{"compound": "Sr3Sc2O6", "space_group": "I4/mmm", "method": "optPBE-vdW", "average electron effective mass [m0]": 1.36}
{"compound": "AgNbBr6", "space_group": "R-3", "method": "r2SCAN+rVV10", "volume [Å3/atom]": 28.0}
{"compound": "BaSrMgGa2P4", "space_group": "Cm", "method": "DFT-r2SCAN", "mean first-shell distance at the P site [Å]": 2.477}
{"compound": "MgTiRhGa", "space_group": "F-43m", "method": "DFT-r2SCAN", "volume [Å3/atom]": 14.9}
{"compound": "Pnma TiSi(001) on Pm-3m ScF3(110)", "method": "r2SCAN+rVV10", "remark": "this method failed a lab check: work of separation", "work per unit area to separate the interface into two free surfaces [J m⁻²]": 0.88}
{"compound": "CaLa8S12", "space_group": "Cc", "method": "DFT-r2SCAN", "formation energy per atom [eV atom⁻¹]": -2.47}
{"compound": "Cs3AtCl2", "space_group": "P-3m1", "method": "r2SCAN+rVV10", "ab-plane hole mass [m0]": 2.6}
{"compound": "Rb2SrCaBr6", "space_group": "P2_1/c", "method": "r2SCAN+rVV10", "electron density-of-states effective mass [m0]": 0.35, "effective density of states in the conduction band at room temperature [cm⁻³]": 5.3e+18, "gap to the next-higher conduction band [eV]": 0.53, "hole effective mass [m0]": 9.2, "hole DOS mass mdh [m0]": 9.2, "valence band effective density of states Nv at room temperature [cm⁻³]": 7e+20}